At the r2SCAN+D3(BJ) level, 1T-HfSe₂ [P-3m1] (-1% [0001] uniaxial strain) shows a lattice constant a of 3.746 Å, a lattice constant c of 6.137 Å, a density of 7.491 g/cm³, a mean distance to the nearest neighbour of 2.661 Å, a shortest distance from Hf to its first shell of neighbours of 2.661 Å and a longest distance from Hf to its first shell of neighbours of 2.661 Å. Experimentally, unstrained HfSe2 (P-3m1) has a density of 7.46 g/cm³. Experimentally, unstrained HfSe2 (octahedral coordination, P-3m1) has a = 3.748, c = 6.159 Å.
According to HSE06, AlIn₂GaP₃Sb [Pm] (ε_biax = -0.8% in the (001) plane) has a lattice constant a of 7.101 Å, a lattice constant b of 4.106 Å, a lattice constant c of 7.198 Å, a density of 4.535 g/cm³, a mean distance to the nearest neighbour of 2.437 Å and a shortest distance from P to its first shell of neighbours of 2.350 Å.
According to PBE, P-phase NaNbO3 [Pbcm] has a lattice constant a of 5.569 Å, a lattice constant b of 5.646 Å and a lattice constant c of 15.599 Å. When NaNbO3 (Pbcm) is measured, a = 3.898 Å (perovskite, on the paper's own axes).
According to r2SCAN, Y₃Zn₂Ga [P-3m1] has a lattice constant a of 5.042 Å, a lattice constant c of 6.184 Å, a density of 5.698 g/cm³, a mean distance to the nearest neighbour of 3.029 Å, a shortest distance from Y to its first shell of neighbours of 3.008 Å and a longest distance from Y to its first shell of neighbours of 3.573 Å.
According to r2SCAN, BaPt2As [I-42d] (-3% uniaxial strain along [110]) has a lattice constant a of 5.213 Å, a lattice constant c of 16.20 Å, a density of 9.101 g/cm³, a mean distance to the nearest neighbour of 2.668 Å, a shortest distance from Ba to its first shell of neighbours of 3.441 Å and a longest distance from Ba to its first shell of neighbours of 3.782 Å.
At the r2SCAN level, V₂MoSn [Ama2] (ε_biax = -1.5% in the (010) plane) shows a lattice constant a of 4.905 Å, a lattice constant b of 7.144 Å, a lattice constant c of 6.979 Å, a density of 8.597 g/cm³, a mean distance to the nearest neighbour of 2.542 Å and a shortest distance from Sn to its first shell of neighbours of 2.730 Å.
According to PBEsol, FeCo₄Pd₂Pt₃ [Pmm2] (under 15 GPa) has a lattice constant a of 2.606 Å, a lattice constant b of 3.595 Å, a lattice constant c of 13.04 Å, a density of 14.81 g/cm³, a mean distance to the nearest neighbour of 2.569 Å and a shortest distance from Fe to its first shell of neighbours of 2.581 Å.
According to r2SCAN, substitutional tungsten on the zirconium site (site 1 of 3) in Zr₅Ti₃N₈ [P4/mmm] (20% W substitution) has a lattice constant a of 3.140 Å, a lattice constant c of 17.73 Å, a mean distance from the doped site to its 6 nearest neighbours of 2.220 Å and a change in volume per atom of -2.500 %.